{"compound": "barium tetratitanate", "space_group": "Pmmn, No. 59", "method": "r2SCAN0", "conventional cell volume [Å³]": 342.2, "number of atoms in the cell": 28}